Compound & Symmetry & Functional & Result \\
\hline
tetragonal FeMnCaC$_2$ & #119 & DFT-r2SCAN & resistivity times mean free path along worst axis 28.6 ×10⁻¹⁶ Ω m²; spin polarisation of current 10 % \\
orthorhombic InZn$_5$Y$_2$ & #63 & DFT-r2SCAN & resistivity times mean free path along worst axis 32.8 ×10⁻¹⁶ Ω m² \\
orthorhombic In$_4$Ag$_4$Sr$_3$ & #71 & DFT-r2SCAN & resistivity times mean free path along worst axis 29.4 ×10⁻¹⁶ Ω m² \\
orthorhombic Al$_2$Zn$_3$Sr$_3$ & #63 & DFT-r2SCAN & resistivity times mean free path along worst axis 41.4 ×10⁻¹⁶ Ω m² \\
orthorhombic BiInLa$_4$N & #63 & r2SCAN+rVV10 & resistivity times mean free path along worst axis 50.8 ×10⁻¹⁶ Ω m²; spin polarisation of current 0.0 % \\
CsPo₄Rb & P4/mmm, tetragonal & r2SCAN+rVV10 & resistivity times mean free path along worst axis 652 ×10⁻¹⁶ Ω m² \\
La4Zn2O & I4/mmm & DFT-r2SCAN & resistivity times mean free path along worst axis 35.7 ×10⁻¹⁶ Ω m² \\
orthorhombic Ag$_5$NiMg$_6$ & #71 & DFT-r2SCAN & resistivity times mean free path along worst axis 11.3 ×10⁻¹⁶ Ω m² \\
tetragonal AuPt$_2$Mg & #139 & DFT-r2SCAN & resistivity times mean free path along worst axis 11.1 ×10⁻¹⁶ Ω m² \\
orthorhombic Zn$_6$Au$_2$Pd & #71 & DFT-r2SCAN & resistivity times mean free path along worst axis 13.5 ×10⁻¹⁶ Ω m² \\
Ce2Pt2Pb & P4/mbm & DFT-r2SCAN & resistivity times mean free path along worst axis 24.2 ×10⁻¹⁶ Ω m² \\
FeHo₆Sb₂ & P-62m, No. 189 & r2SCAN+rVV10 & resistivity times mean free path along worst axis 35.3 ×10⁻¹⁶ Ω m²; spin polarisation of current 16 % \\
orthorhombic Ir$_3$Sc$_2$Si$_5$ & #72 & DFT-r2SCAN & resistivity times mean free path along worst axis 33.0 ×10⁻¹⁶ Ω m² \\
Rh5Zn2SnB2 & P4/mbm & DFT-r2SCAN & resistivity times mean free path along worst axis 38.8 ×10⁻¹⁶ Ω m² \\
In2RhS4 & Imma & DFT-r2SCAN & resistivity times mean free path along worst axis 48.1 ×10⁻¹⁶ Ω m² \\
orthorhombic Y$_3$As$_2$Se & #71 & DFT-r2SCAN & resistivity times mean free path along worst axis 27.0 ×10⁻¹⁶ Ω m² \\
tetragonal Pd$_2$Ge & #139 & DFT-r2SCAN & resistivity times mean free path along worst axis 16.0 ×10⁻¹⁶ Ω m² \\
tetragonal Ir$_9$NiTi$_2$ & #123 & DFT-r2SCAN & resistivity times mean free path along worst axis 14.0 ×10⁻¹⁶ Ω m² \\
Pt3Cu2Ag & P-3m1 & DFT-r2SCAN & resistivity times mean free path along worst axis 17.3 ×10⁻¹⁶ Ω m² \\
tetragonal PtPd$_3$Hf$_2$ & #99 & DFT-r2SCAN & resistivity times mean free path along worst axis 17.6 ×10⁻¹⁶ Ω m² \\
orthorhombic Zn$_3$MgLa$_4$ & #47 & DFT-r2SCAN & resistivity times mean free path along worst axis 16.8 ×10⁻¹⁶ Ω m² \\
AgTeSe & R3m & r2SCAN+rVV10 & resistivity times mean free path along worst axis 17.5 ×10⁻¹⁶ Ω m² \\
hexagonal OsHfSi & #189 & DFT-r2SCAN & resistivity times mean free path along worst axis 35.2 ×10⁻¹⁶ Ω m² \\
rhombohedral ZnMg$_3$Ca$_2$ & #166 & DFT-r2SCAN & resistivity times mean free path along worst axis 13.2 ×10⁻¹⁶ Ω m² \\